Q: What does r²SCAN with HSE06 band edges give for a nitrogen substitutional on sulfur (N_S) in alpha-silver antimony sulfide (space group C2/c) (8f site, fractional coordinates 0.14, 0.15, 0.7)?
A: The number of unpaired electrons in the +2 charge state is 1.

Task: estimate the DFT-r2SCAN result for DyCo₆Ge₆ (space group P6/mmm) (remark: 4f moments left out).
Answer: d(log moment)/d(log volume) 8.03 and bulk modulus under hydrostatic loading 144 GPa

Q: What does DFT-r2SCAN give for LiNi₁₂O₁₃ (space group C2/m)?
A: The calculated density is 6.59 g/cm³, the formation energy with respect to competing phases is 10 meV atom⁻¹, the cohesion energy is 4.85 eV/atom and the total density of states (TDOS) at EF is 0.25 per eV per atom.

Task: estimate the DFT-PBEsol result for Ce₂Ru₂Al₂C (space group C2/m) (-0.5% uniaxial strain parallel to [100]).
Answer: net magnetic moment μ 0.12 μB/atom

Q: What does r²SCAN+rVV10 give for cubic ErMg(100) deposited on trigonal La₂O₃(011̄1) (remark: this method failed a lab check: work of separation)?
A: The ideal work of separation is 1.65 J m⁻².

Q: What does DFT-r2SCAN give for Sr₃Pt₂Sn₃ (space group C2/m)?
A: The volume-normalised absorption cross-section of a small spherical particle in water over 400–700 nm is 28 μm²/μm³ and the volume-normalised absorption cross-section of a small spherical particle in water over 700–1350 nm is 6.5 μm²/μm³.

Task: estimate the r²SCAN+U+rVV10 shifted to the HSE06 gap result for UTiBr₆ (space group C2/m).
Answer: calculated E_onset − Eg 0.03 eV, E_onset (direct absorption, α = 10/μm) 1.25 eV and photovoltaic efficiency limit of a 0.5 μm film from direct optical transitions 23.9 %

Task: estimate the DFT-r2SCAN result for W₈Mo (space group I4/mmm).
Answer: unscreened Drude plasma frequency ħω_p 7.31 eV, ħω of the lowest plasmon 10.35 eV, solar absorptance αs (opaque) 38 %, VLT (10 nm film) 17 %, energy width ΔE of the hyperbolic window 0.00 eV and average imaginary part of the interband relative permittivity (800–2500 nm) 21

Q: What does r²SCAN+rVV10 give for Bi2InS4 (space group R-3m)?
A: The width of the photon-energy interval showing hyperbolic behaviour is 0.05 eV, the CIELAB chroma is 2, the CIE L* is 67, the CIELAB red–green component is 1, the b* (yellowness/blueness) is -2 and the smallest principal plasma frequency ħω_p is 1.50 eV.

Task: estimate the r²SCAN+U result for Bi17W3O33 (space group P1).
Answer: B/G ratio 1.84, speed of longitudinal sound waves 3.02 km s⁻¹, transverse acoustic velocity 1.69 km s⁻¹, average sound velocity 1.88 km s⁻¹, Debye temperature 222 K and minimum lattice thermal conductivity 0.56 W m-1 K-1

Q: What does DFT-r2SCAN give for MnIr₅Ga₄ (space group P4/mmm)?
A: The bulk modulus is 239 GPa.

Q: What does DFT-r2SCAN give for RbCu₄S₃ (space group P4/mmm)?
A: The 3d-projected local density of states at the Fermi level per eV per copper atom is 0.44 and the 3p-projected local density of states at the Fermi level per eV per sulfur atom is 0.59.